Within r²SCAN, LaCrS3 (space group Pnma) (at 300 K) is found to have a median group velocity of heat-carrying phonons along the direction of lowest thermal conductivity of 2.0 km s⁻¹ and a median heat-carrier lifetime in the least thermally conductive direction of 15 ps. YBiTe₃ (space group R3m, No. 160) (absolute temperature 600 K) was studied in r²SCAN+rVV10, where its median group velocity of heat-carrying phonons along the direction of lowest thermal conductivity equals 1.0 km s⁻¹ and its median heat-carrier lifetime in the least thermally conductive direction equals 35 ps. Within r²SCAN+U+rVV10, FeCl₃ (space group P312, No. 149) (absolute temperature 300 K) is found to have a median group velocity of heat-carrying phonons along the direction of lowest thermal conductivity of 1.7 km s⁻¹ and a median heat-carrier lifetime in the least thermally conductive direction of 14 ps. ScSiSe3 (space group R-3) (at 300 K) was studied in r²SCAN+rVV10, where its median group velocity of heat-carrying phonons along the direction of lowest thermal conductivity equals 1.5 km s⁻¹ and its median heat-carrier lifetime in the least thermally conductive direction equals 54 ps. Within r²SCAN+rVV10, As2OS2 (space group P1) (at 300 K) is found to have a median group velocity of heat-carrying phonons along the direction of lowest thermal conductivity of 0.92 km s⁻¹ and a median heat-carrier lifetime in the least thermally conductive direction of 6.0 ps. BiScS2 (space group P1) (at 300 K) was studied in r²SCAN+rVV10, where its median velocity of phonons carrying heat along the best-conducting direction equals 2.0 km s⁻¹ and its median τ_ph (heat carriers, highest-κ direction) equals 2.8 ps. Within r²SCAN, CrB-type YGe (space group Cmcm) (at 300 K) is found to have a median group velocity of heat-carrying phonons along the direction of lowest thermal conductivity of 2.1 km s⁻¹ and a median heat-carrier lifetime in the least thermally conductive direction of 12 ps. ScWO₄ (space group Cmmm, No. 65) (absolute temperature 300 K) was studied in r²SCAN+U, where its median group velocity of heat-carrying phonons along the direction of lowest thermal conductivity equals 2.6 km s⁻¹ and its median heat-carrier lifetime in the least thermally conductive direction equals 14 ps. Within r²SCAN, RbIn(SeO₄)₂ (space group R3̄, No. 148) (absolute temperature 300 K) is found to have a median group velocity of heat-carrying phonons along the direction of lowest thermal conductivity of 1.1 km s⁻¹. NaNbSeS (space group P6₃mc, No. 186) (absolute temperature 600 K) was studied in r²SCAN, where its median velocity of phonons carrying heat along the best-conducting direction equals 2.3 km s⁻¹ and its median τ_ph (heat carriers, highest-κ direction) equals 5.2 ps. In₃TeSe₃ (space group R3̄, No. 148) (absolute temperature 300 K) was studied in r²SCAN+rVV10, where its median velocity of phonons carrying heat along the best-conducting direction equals 1.4 km s⁻¹ and its median τ_ph (heat carriers, highest-κ direction) equals 19 ps. Within r²SCAN+rVV10, ordered Hf₀.₅Ti₀.₅S₃ (space group Pm, No. 6) (absolute temperature 600 K) is found to have a median velocity of phonons carrying heat along the best-conducting direction of 2.6 km s⁻¹ and a median τ_ph (heat carriers, highest-κ direction) of 7.1 ps. MgAl₂Te₄ (space group I4̄2m, No. 121) (absolute temperature 600 K) was studied in r²SCAN+rVV10, where its median velocity of phonons carrying heat along the best-conducting direction equals 1.4 km s⁻¹ and its median τ_ph (heat carriers, highest-κ direction) equals 11 ps. NiPtIrO₆ (space group P3̄1c, No. 163) (absolute temperature 300 K) was studied in r²SCAN+U, where its median group velocity of heat-carrying phonons along the direction of lowest thermal conductivity equals 1.6 km s⁻¹ and its median heat-carrier lifetime in the least thermally conductive direction equals 16 ps. Within r²SCAN, RbPbIO₆ (space group P6₃22, No. 182) (absolute temperature 600 K) is found to have a median velocity of phonons carrying heat along the best-conducting direction of 1.8 km s⁻¹ and a median τ_ph (heat carriers, highest-κ direction) of 4.6 ps. Within r²SCAN+rVV10, Ga₂Te₅ (space group C2/m, No. 12) (absolute temperature 600 K) is found to have a median group velocity of heat-carrying phonons along the direction of lowest thermal conductivity of 0.84 km s⁻¹ and a median heat-carrier lifetime in the least thermally conductive direction of 20 ps. Within r²SCAN+rVV10, ThTe₂I₂ (space group C2/m, No. 12) (absolute temperature 300 K) is found to have a median velocity of phonons carrying heat along the best-conducting direction of 1.1 km s⁻¹ and a median τ_ph (heat carriers, highest-κ direction) of 21 ps.